Calculated properties

[r²SCAN] Ca3IrIn3Sn2 intermetallic (No. 189): Drude plasma frequency = 3.50 eV, root mean square (RMS) electron velocity on the Fermi surface = 4.22 ×10⁵ m/s, ρλ = 19.4 ×10⁻¹⁶ Ω m², smallest intraband plasma frequency = 3.47 eV, ω_p,max = 3.51 eV, resistivity × MFP along the best axis = 18.3 ×10⁻¹⁶ Ω m²
[r²SCAN] lanthanum tin silicide (La2SnSi) (No. 38): Drude plasma frequency = 2.65 eV, root mean square (RMS) electron velocity on the Fermi surface = 3.30 ×10⁵ m/s, ρλ = 24.8 ×10⁻¹⁶ Ω m², smallest intraband plasma frequency = 2.22 eV, ω_p,max = 2.89 eV, resistivity × MFP along the best axis = 21.5 ×10⁻¹⁶ Ω m²
[r²SCAN] magnesium cobalt rhodium arsenide (Mg2CoRhAs2) (No. 72): Drude plasma frequency = 2.24 eV, root mean square (RMS) electron velocity on the Fermi surface = 2.80 ×10⁵ m/s, ρλ = 30.2 ×10⁻¹⁶ Ω m², smallest intraband plasma frequency = 1.99 eV, ω_p,max = 2.52 eV, resistivity × MFP along the best axis = 25.7 ×10⁻¹⁶ Ω m²
[r²SCAN] BaMgCu intermetallic (No. 139): Drude plasma frequency = 3.68 eV, root mean square (RMS) electron velocity on the Fermi surface = 4.49 ×10⁵ m/s, ρλ = 17.9 ×10⁻¹⁶ Ω m², smallest intraband plasma frequency = 2.82 eV, ω_p,max = 4.04 eV, resistivity × MFP along the best axis = 15.1 ×10⁻¹⁶ Ω m²
[r²SCAN] Zr3SnS (Pnma): Drude plasma frequency = 2.11 eV, root mean square (RMS) electron velocity on the Fermi surface = 3.00 ×10⁵ m/s, ρλ = 35.5 ×10⁻¹⁶ Ω m², smallest intraband plasma frequency = 1.87 eV, ω_p,max = 2.43 eV, resistivity × MFP along the best axis = 26.1 ×10⁻¹⁶ Ω m²
[r²SCAN+rVV10] lanthanum copper telluride (La6CuTe2) (No. 189): Drude plasma frequency = 2.04 eV, root mean square (RMS) electron velocity on the Fermi surface = 2.43 ×10⁵ m/s, smallest intraband plasma frequency = 1.51 eV, ω_p,max = 2.83 eV
[r²SCAN] RhIrAl4 intermetallic (No. 12): Drude plasma frequency = 4.62 eV, root mean square (RMS) electron velocity on the Fermi surface = 7.89 ×10⁵ m/s, ρλ = 18.7 ×10⁻¹⁶ Ω m², smallest intraband plasma frequency = 2.84 eV, ω_p,max = 6.55 eV, resistivity × MFP along the best axis = 9.52 ×10⁻¹⁶ Ω m²
[r²SCAN] NiSbSe (No. 31): Drude plasma frequency = 3.89 eV, root mean square (RMS) electron velocity on the Fermi surface = 4.71 ×10⁵ m/s, ρλ = 16.4 ×10⁻¹⁶ Ω m², smallest intraband plasma frequency = 3.54 eV, ω_p,max = 4.13 eV, resistivity × MFP along the best axis = 14.7 ×10⁻¹⁶ Ω m²